Computed values

Q: What does r²SCAN give for Pr2CuO4 (praseodymium cuprate) [I4/mmm]?
A: The unit cell volume (14 atoms) is 185.7 Å³.

Q: What does r²SCAN give for Bi2SbS [R-3m]?
A: The cell volume V (hexagonal axes) is 343.0 Å³ and the number of atoms in the cell is 12.

Q: What does r²SCAN give for Fe3GeAl2 [P4/mmm] (remark: doubtful: it relaxed to a cell whose proportions differ from the given one's by over 8%)?
A: The volume of the unit cell is 76.30 Å³ and the number of atoms in the cell is 6.

Q: What does r²SCAN give for Sc4MgC2Te [P-6m2]?
A: The volume of the unit cell is 152.0 Å³ and the number of formula units Z is 1.

Task: estimate the PBE+D3(BJ) result for SnTiSSe3 [P3m1].
Answer: unit cell volume (6 atoms) 136.2 Å³ and volume per atom 22.71 Å³

Q: What does PBE+D3(BJ) give for HfZr2SnSe8 [Cm]?
A: The unit cell volume is 595.5 Å³, the number of atoms in the cell is 24 and the volume per atom is 24.81 Å³.

Task: estimate the r²SCAN result for Ti3Te2 [I4/mmm].
Answer: conventional cell volume 228.8 Å³ and number of formula units Z 2

Q: What does GGA-PBEsol give for Ni3InGa2 [P4/mmm]?
A: The volume of the unit cell is 77.40 Å³ and the number of formula units Z is 1.

Task: estimate the r2SCAN+rVV10 result for B2NP [P-6m2].
Answer: cell volume 49.52 Å³ and number of atoms in the cell 4

Task: estimate the r2SCAN+rVV10 result for Pt5Hf4SnS20 [P2/m].
Answer: unit cell volume 619.5 Å³ and number of formula units Z 1

Q: What does r2SCAN+D3(BJ)-ATM give for PoTeCl2 [C2/m]?
A: The unit-cell volume (16 atoms) is 476.1 Å³.

Task: estimate the r²SCAN result for Ta5Mo2 [C2/m].
Answer: cell volume V (14 atoms) 241.8 Å³ and volume per atom 17.27 Å³

Q: What does GGA-PBE give for Co2MnGe [Fm-3m]?
A: The volume of the unit cell (16 atoms) is 187.7 Å³.

Task: estimate the SevenNet-0 (machine-learned potential) result for Sn3Si3Ge2 [P1].
Answer: unit cell volume 196.7 Å³, number of formula units Z 1 and volume per atom 24.59 Å³

Q: What does GGA-PBE give for antifluorite dimagnesium plumbide?
A: The volume of the conventional unit cell is 329.7 Å³ and the number of formula units Z is 4.

Task: estimate the MS-B86bl result for PbSiAs2 [I-42d].
Answer: volume of the unit cell 404.0 Å³, number of atoms in the cell 16 and volume per atom 25.25 Å³

Q: What does r²SCAN give for InAlGa3BP6 [Cm]?
A: The cell volume is 471.2 Å³ and the number of atoms in the cell is 24.

Q: What does GGA-PBEsol give for Ta6VFe [Pmmm]?
A: The volume of the conventional unit cell (Z = 1) is 129.1 Å³.

Task: estimate the r2SCAN+U result for NaPu(PO4)2 [C2/m].
Answer: unit-cell volume (24 atoms) 344.6 Å³

Q: What does HSE give for TlHfS2F [P21/m]?
A: The cell volume V is 243.9 Å³ and the number of atoms in the cell is 10.

Task: estimate the r²SCAN result for KAcGe [Pnma].
Answer: volume of the conventional unit cell 445.6 Å³ and number of atoms in the cell 12

Q: What does GGA-PBEsol give for InGaB5Sb7 [R3m]?
A: The conventional cell volume (hexagonal axes) is 896.9 Å³ and the number of atoms in the cell is 42.

Task: estimate the GGA-PBEsol result for IrCo3 [P-6m2].
Answer: volume of the unit cell 46.53 Å³, number of atoms in the cell 4 and volume per atom 11.63 Å³

Task: estimate the r²SCAN result for RhTi4N3 [P63/mmc].
Answer: unit-cell volume 174.4 Å³, number of formula units Z 2 and volume per atom 10.90 Å³